According to DFT-r2SCAN, co-substituted PtAl (Pd on 1/12 Pt sites, Ga on 3/12 Al sites) has a (V$_{compound}$ − V$_{elements}$)/V$_{elements}$ of -8.84 %, a formation enthalpy of -0.998 eV/atom and an E(compound) − E(competing phases) of 0.0026 eV/atom.
At the PBEsol+DMFT level, PtRhIn$_{4}$ (space group Pmmn) (2 + 2 superlattice) shows a Sommerfeld parameter γ of 5.058 mJ/(mol K²).
According to r2SCAN+rVV10, Ca$_{6}$S$_{5}$ (space group C2/m) has a constant-volume heat capacity at 50 K of 47 J/(mol K), a constant-volume heat capacity at 100 K of 148 J/(mol K), a constant-volume heat capacity at 200 K of 231 J/(mol K), a constant-volume heat capacity at 298 K of 253 J/(mol K), a constant-volume heat capacity at 600 K of 268 J/(mol K) and a constant-volume heat capacity at 1000 K of 273 J/(mol K).
Measurements on ZnSe (F-43m) find a cohesive energy of 2.58 eV per atom (heats of formation). Measurements on ZnSe (zincblende, F-43m) find a density of 5.27 g/cm³. At the DFT-r2SCAN level, rocksalt zinc selenide (ZnSe) shows a distance to the convex hull of 319 meV per atom, a cohesive energy of 2.53 eV atom⁻¹, a DOS at the Fermi level of 0.23 per eV per atom, a band-structure Sommerfeld coefficient γ$_{band}$ of 1.08 mJ/(mol K²) and a density of 6.38 g/cc.
According to DFT-r2SCAN, Ho$_{5}$Os$_{4}$Ge$_{10}$ (space group P4/mbm) (remark: 4f levels left out) has a distance to the convex hull of 0.0 meV per atom, a DOS at the Fermi level of 0.51 per eV per atom, a band-structure Sommerfeld coefficient γ$_{band}$ of 22.8 mJ/(mol K²), a density of 10.61 g/cc and a formation energy per atom including spin-orbit coupling of -0.604 eV atom⁻¹.
At the r2SCAN, harmonic, at constant volume level, TaReP2 (space group P-6m2) shows an isochoric heat capacity at 298 K from r2SCAN harmonic lattice dynamics of 86.8 J/(mol K).
According to PBEsol+DMFT, a (10$\bar{1}$0) slab of V$_{2}$Ru (space group P$\bar{3}$m1) (10.7 Å film) has a Sommerfeld parameter γ of 10.290 mJ/(mol K²).
At the r2SCAN+rVV10 level, BrCl (bromine monochloride) (space group Cmcm) shows a constant-volume heat capacity at 50 K of 21.8 J/(mol K), a constant-volume heat capacity at 100 K of 35.6 J/(mol K), a constant-volume heat capacity at 200 K of 45.0 J/(mol K), a constant-volume heat capacity at 298 K of 47.6 J/(mol K), a constant-volume heat capacity at 600 K of 49.2 J/(mol K) and a constant-volume heat capacity at 1000 K of 49.6 J/(mol K).
At the PBEsol+DMFT level, Y$_{3}$Ni$_{3}$Zn$_{2}$N$_{2}$ (space group R$\bar{3}$m) shows a Sommerfeld parameter γ of 12.24 mJ/(mol K²).
According to PBEsol+DMFT, ScCo$_{2}$C (space group P6$_{2}$22) has a Sommerfeld parameter γ of 9.708 mJ/(mol K²).
According to r2SCAN+rVV10, AgTe$_{5}$ (space group Cm) has a distance to the convex hull of 114 meV per atom, a cohesive energy of 2.52 eV atom⁻¹, a DOS at the Fermi level of 0.38 per eV per atom, a band-structure Sommerfeld coefficient γ$_{band}$ of 5.40 mJ/(mol K²), a density of 6.04 g/cc and a formation energy per atom including spin-orbit coupling of 0.093 eV atom⁻¹.
At the DFT-r2SCAN level, La$_{2}$Ru$_{2}$Sn (space group C2/c) shows a distance to the convex hull of 34 meV per atom, a cohesive energy of 5.22 eV atom⁻¹, a DOS at the Fermi level of 0.34 per eV per atom, a band-structure Sommerfeld coefficient γ$_{band}$ of 4.05 mJ/(mol K²), a density of 8.37 g/cc and a formation energy per atom including spin-orbit coupling of -0.482 eV atom⁻¹.
According to DFT-r2SCAN, Sc$_{7}$Pd$_{3}$ (space group P6$_{3}$mc) has a distance to the convex hull of 65 meV per atom, a cohesive energy of 4.58 eV atom⁻¹, a DOS at the Fermi level of 1.19 per eV per atom, a band-structure Sommerfeld coefficient γ$_{band}$ of 28.1 mJ/(mol K²) and a density of 4.87 g/cc.
According to PBEsol+DMFT, Ba$_{2}$TiTaO$_{6}$ (space group P4/mmm) has a Sommerfeld parameter γ of 9.42 mJ/(mol K²).
According to PBEsol+DMFT, Nb$_{2}$CrFe$_{3}$ (space group P6$_{3}$/mmc) has a Sommerfeld parameter γ of 32.730 mJ/(mol K²).
According to DFT-r2SCAN, Ti$_{6}$TaSn (space group Amm2) has a distance to the convex hull of 104 meV per atom, a cohesive energy of 4.98 eV atom⁻¹, a DOS at the Fermi level of 1.05 per eV per atom, a band-structure Sommerfeld coefficient γ$_{band}$ of 19.84 mJ/(mol K²), a density of 6.86 g/cc and a formation energy per atom including spin-orbit coupling of -0.071 eV atom⁻¹.
At the PBEsol+DMFT level, Sc5Co4Ni (space group P4/mmm) shows a Sommerfeld parameter γ of 28.26 mJ/(mol K²).
According to DFT-r2SCAN, Co3Ga (space group I4/mmm) has a distance to the convex hull of 49 meV per atom, a cohesive energy of 4.30 eV atom⁻¹, a DOS at the Fermi level of 0.57 per eV per atom, a band-structure Sommerfeld coefficient γ$_{band}$ of 5.40 mJ/(mol K²) and a density of 8.84 g/cc.
At the DFT-r2SCAN level, Ti$_{8}$Ge$_{2}$C$_{3}$N$_{3}$ (space group P$\bar{3}$m1) shows a distance to the convex hull of 21 meV per atom, a cohesive energy of 6.44 eV atom⁻¹, a DOS at the Fermi level of 0.31 per eV per atom, a band-structure Sommerfeld coefficient γ$_{band}$ of 11.8 mJ/(mol K²) and a density of 5.52 g/cc.
At the DFT-r2SCAN level, MgNiCuIn (space group F$\bar{4}$3m) shows a distance to the convex hull of 44 meV per atom, a cohesive energy of 3.30 eV atom⁻¹, a DOS at the Fermi level of 0.36 per eV per atom, a band-structure Sommerfeld coefficient γ$_{band}$ of 3.40 mJ/(mol K²) and a density of 7.27 g/cc.
According to DFT-r2SCAN, Sr$_{2}$Au$_{2}$In (space group C2/c) has a distance to the convex hull of 29 meV per atom, a cohesive energy of 3.31 eV atom⁻¹, a DOS at the Fermi level of 0.62 per eV per atom, a band-structure Sommerfeld coefficient γ$_{band}$ of 7.30 mJ/(mol K²), a density of 8.23 g/cc and a formation energy per atom including spin-orbit coupling of -0.752 eV atom⁻¹.
At the DFT-r2SCAN level, CaPt$_{2}$Si (space group Pnma) shows a distance to the convex hull of 50 meV per atom, a cohesive energy of 5.56 eV atom⁻¹, a DOS at the Fermi level of 0.31 per eV per atom, a band-structure Sommerfeld coefficient γ$_{band}$ of 2.88 mJ/(mol K²), a density of 10.88 g/cc and a formation energy per atom including spin-orbit coupling of -0.997 eV atom⁻¹.
At the r2SCAN+rVV10 level, amorphous Ge38Se54S8 (remark: a learned potential made the glass) shows a vibrational entropy (300 K) of 4.63 k_B per atom and a zero-point energy of 29.6 meV per atom.
At the r2SCAN+U level, BiCoSeO6 (space group P-31c) shows a constant-volume heat capacity at 50 K of 26.1 J/(mol K), a constant-volume heat capacity at 100 K of 59.4 J/(mol K), a constant-volume heat capacity at 200 K of 121.5 J/(mol K), a constant-volume heat capacity at 298 K of 161.1 J/(mol K), a constant-volume heat capacity at 600 K of 204.3 J/(mol K) and a constant-volume heat capacity at 1000 K of 216.9 J/(mol K).